Calculated properties

intermetallic Ca2RhSn2 (space group #12) | r2SCAN meta-GGA | electrons per atom (filled shells, Rh 4d) 8.6 | band centre from the Fermi level (filled shells, Rh 4d) -2.11 eV | electrons per atom (filled shells, Sn 5s) 1.6 | band centre from the Fermi level (filled shells, Sn 5s) -7.35 eV | electrons per atom (filled shells, Sn 5p) 3.3 | band centre from the Fermi level (filled shells, Sn 5p) -2.19 eV
TlCeNiSe3 (space group P21/m) | r2SCAN+rVV10 | electrons per atom (filled shells, Tl 6s) 1.9 | band centre from the Fermi level (filled shells, Tl 6s) -4.77 eV | electrons per atom (filled shells, Tl 6p) 0.9 | electrons per atom (filled shells, Ce 5d) 2.0 | electrons per atom (filled shells, Ce 4f) 1.1 | band centre from the Fermi level (filled shells, Ce 4f) -0.62 eV
lithium protactinium neptunium telluride Li3PaNp2Te6 (space group #12) | r2SCAN+rVV10 | electrons per atom (filled shells, Te 5s) 1.7 | band centre from the Fermi level (filled shells, Te 5s) -11.73 eV | electrons per atom (filled shells, Te 5p) 4.6 | band centre from the Fermi level (filled shells, Te 5p) -3.38 eV
K2TeO4 (space group Fddd) | r2SCAN meta-GGA | electrons per atom (filled shells, K 3p) 6.0 | band centre from the valence band top (filled shells, K 3p) -10.67 eV | electrons per atom (filled shells, Te 5s) 0.7 | band centre from the valence band top (filled shells, Te 5s) -7.43 eV | electrons per atom (filled shells, Te 5p) 1.4 | band centre from the valence band top (filled shells, Te 5p) -3.49 eV
PtO2 (space group Pa-3) | r2SCAN meta-GGA | electrons per atom (filled shells, Pt 5d) 7.6 | band centre from the valence band top (filled shells, Pt 5d) -4.50 eV | electrons per atom (filled shells, O 2p) 4.9 | band centre from the valence band top (filled shells, O 2p) -4.77 eV
intermetallic AgAu5Sn (space group #15) | r2SCAN meta-GGA | electrons per atom (filled shells, Sn 5p) 2.9 | band centre from the Fermi level (filled shells, Sn 5p) -4.24 eV
barium copper fluoride BaCuF6 (space group #166) | r2SCAN meta-GGA | electrons per atom (filled shells, Ba 5p) 6.0 | band centre from the Fermi level (filled shells, Ba 5p) -8.90 eV | electrons per atom (filled shells, Cu 3d) 8.6 | band centre from the Fermi level (filled shells, Cu 3d) -4.37 eV | electrons per atom (filled shells, F 2p) 5.6 | band centre from the Fermi level (filled shells, F 2p) -2.18 eV
vacancy-ordered double perovskite Rb2PdCl6 | r2SCAN+rVV10 | electrons per atom (filled shells, Rb 4p) 6.0 | band centre from the valence band top (filled shells, Rb 4p) -8.32 eV | electrons per atom (filled shells, Pd 4d) 8.2 | band centre from the valence band top (filled shells, Pd 4d) -3.40 eV | electrons per atom (filled shells, Cl 3p) 5.4 | band centre from the valence band top (filled shells, Cl 3p) -1.43 eV
Sr8Bi4H2O (space group #139) | r2SCAN+rVV10 | electrons per atom (filled shells, H 1s) 1.7 | band centre from the valence band top (filled shells, H 1s) -3.87 eV
C2Br2F4 (space group #14) | r2SCAN+rVV10 | electrons per atom (filled shells, C 2p) 1.5 | band centre from the valence band top (filled shells, C 2p) -6.93 eV | electrons per atom (filled shells, Br 4p) 5.0 | band centre from the valence band top (filled shells, Br 4p) -1.02 eV | electrons per atom (filled shells, F 2p) 5.2 | band centre from the valence band top (filled shells, F 2p) -5.42 eV
intermetallic Ti3Al2Sn (space group #65) | r2SCAN meta-GGA | electrons per atom (filled shells, Ti 3d) 3.0 | band centre from the Fermi level (filled shells, Ti 3d) -1.45 eV | electrons per atom (filled shells, Al 3p) 2.4 | band centre from the Fermi level (filled shells, Al 3p) -3.26 eV | electrons per atom (filled shells, Sn 5s) 1.3 | band centre from the Fermi level (filled shells, Sn 5s) -8.45 eV
Ti3Ni4Ga2 (space group P-3m1) | r2SCAN meta-GGA | electrons per atom (filled shells, Ti 3d) 3.0 | band centre from the Fermi level (filled shells, Ti 3d) -2.29 eV | electrons per atom (filled shells, Ni 3d) 8.8 | band centre from the Fermi level (filled shells, Ni 3d) -2.37 eV | electrons per atom (filled shells, Ga 4s) 1.2 | band centre from the Fermi level (filled shells, Ga 4s) -7.65 eV
intermetallic CaBi5 (space group #65) | r2SCAN+rVV10 | electrons per atom (filled shells, Bi 6s) 1.9 | band centre from the Fermi level (filled shells, Bi 6s) -10.90 eV | electrons per atom (filled shells, Bi 6p) 3.3 | band centre from the Fermi level (filled shells, Bi 6p) -2.68 eV
intermetallic Ni2Zn2Ga (space group #12) | r2SCAN meta-GGA | electrons per atom (filled shells, Ni 3d) 9.0 | band centre from the Fermi level (filled shells, Ni 3d) -1.92 eV | electrons per atom (filled shells, Zn 3d) 10 | band centre from the Fermi level (filled shells, Zn 3d) -7.79 eV | electrons per atom (filled shells, Ga 4s) 1.4 | band centre from the Fermi level (filled shells, Ga 4s) -7.52 eV
TiCuSiAs (space group #129) | r2SCAN meta-GGA | electrons per atom (filled shells, As 4s) 1.6 | band centre from the Fermi level (filled shells, As 4s) -12.08 eV | electrons per atom (filled shells, As 4p) 3.9 | band centre from the Fermi level (filled shells, As 4p) -4.29 eV
intermetallic CaAg2 (space group #227) | r2SCAN meta-GGA | electrons per atom (filled shells, Ag 4d) 9.9 | band centre from the Fermi level (filled shells, Ag 4d) -4.94 eV
Fe(IO3)3 (space group #173) | r2SCAN meta-GGA | electrons per atom (filled shells, Fe 3d) 5.7 | band centre from the valence band top (filled shells, Fe 3d) -4.10 eV | electrons per atom (filled shells, I 5p) 2.2 | band centre from the valence band top (filled shells, I 5p) -5.32 eV | electrons per atom (filled shells, O 2p) 4.9 | band centre from the valence band top (filled shells, O 2p) -2.70 eV
barium strontium arsenide BaSrAs6 (space group #8) | r2SCAN+rVV10 | electrons per atom (filled shells, Ba 5p) 6.0 | band centre from the Fermi level (filled shells, Ba 5p) -13.74 eV | electrons per atom (filled shells, As 4s) 1.7 | band centre from the Fermi level (filled shells, As 4s) -11.27 eV | electrons per atom (filled shells, As 4p) 3.7 | band centre from the Fermi level (filled shells, As 4p) -3.51 eV
MnIn5 (space group I4/mcm) | r2SCAN meta-GGA | electrons per atom (filled shells, Mn 3d) 5.6 | band centre from the Fermi level (filled shells, Mn 3d) -3.09 eV | electrons per atom (filled shells, In 5s) 1.2 | band centre from the Fermi level (filled shells, In 5s) -5.12 eV | electrons per atom (filled shells, In 5p) 1.9 | band centre from the Fermi level (filled shells, In 5p) -3.38 eV
RhPd2Bi (space group P4/mmm) | r2SCAN meta-GGA | electrons per atom (filled shells, Bi 6p) 2.9 | band centre from the Fermi level (filled shells, Bi 6p) -4.80 eV
intermetallic PrMgGa (space group #189) | r2SCAN meta-GGA | electrons per atom (filled shells, Pr 5d) 2.3 | band centre from the Fermi level (filled shells, Pr 5d) -1.73 eV | electrons per atom (filled shells, Ga 4s) 1.3 | band centre from the Fermi level (filled shells, Ga 4s) -6.22 eV | electrons per atom (filled shells, Ga 4p) 2.9 | band centre from the Fermi level (filled shells, Ga 4p) -1.65 eV
intermetallic CaSc3Ru2 (space group #123) | r2SCAN meta-GGA | electrons per atom (filled shells, Sc 3d) 1.8 | band centre from the Fermi level (filled shells, Sc 3d) -1.74 eV | electrons per atom (filled shells, Ru 4d) 7.6 | band centre from the Fermi level (filled shells, Ru 4d) -1.97 eV
CaTl3 (space group Pm-3m) | r2SCAN meta-GGA | electrons per atom (filled shells, Tl 6s) 1.5 | band centre from the Fermi level (filled shells, Tl 6s) -6.18 eV | electrons per atom (filled shells, Tl 6p) 2.0 | band centre from the Fermi level (filled shells, Tl 6p) -2.53 eV
HoCuIn (space group P-62m) | r2SCAN meta-GGA | electrons per atom (filled shells, In 5p) 2.5 | band centre from the Fermi level (filled shells, In 5p) -2.54 eV